Computed values

formula; symmetry; theory; result
Au8 Ta1 Zr3; Immm; PBEsol; "cell volume V 423.7 Å³; number of formula units Z 2"
TiAg5; P4/mmm; EAM (force field); "unit-cell volume 103.7 Å³; number of atoms in the cell 6"
In3AlP3As; Cm; PBEsol; "volume of the conventional unit cell 394.1 Å³; number of formula units Z 2; volume per atom 24.63 Å³"
C3 O1 Th3 Y1; Pm-3m; r²SCAN; unit cell volume (8 atoms) 143.7 Å³